First-principles data

Crystal, Space group, Method, Unit cell volume [Å³], Number of atoms in the cell
CuSbTe, Pnma, PBEsol, 332.4, 12